First-principles data

Mg2Cd3Hg3Se2Te6 (P1) was studied in DFT (PBEsol) (remark: doubtful: it relaxed to a cell whose proportions differ from the given one's by over 8%), where its mixing energy relative to MgCd₃SeTe₃ and MgHg₃SeTe₃ in the Cm structure equals 2.246 meV atom⁻¹.